Calculated properties

- MgMn4S3Se2 (space group R3m): HSE12 (remark: not the ground state) unit cell volume (hexagonal axes, Z = 3) 727.4 Å³
- LaSb (space group P6_3/mmc): PBE unit cell volume 145.4 Å³, number of formula units Z 2, volume per atom 36.36 Å³
- LiAgSe (space group P6_3/mmc): HSE06 cell volume V (Z = 2) 116.7 Å³
- Li2SrPb (space group Fm-3m): r2SCAN unit cell volume (16 atoms) 380.2 Å³
- perovskite CaNbO3: r2SCAN volume of the unit cell 244.6 Å³, number of formula units Z 4, volume per atom 12.23 Å³
- Zr3ZnS (space group Cmcm): r2SCAN conventional cell volume (20 atoms) 394.4 Å³
- Mn3Ga (space group Pm-3n): SevenNet-l3i5 (machine-learned potential) (remark: not the ground state) conventional cell volume 93.87 Å³, number of formula units Z 2
- Rb2PdF2I2 (space group Pmm2): r2SCAN volume of the unit cell (7 atoms) 219.9 Å³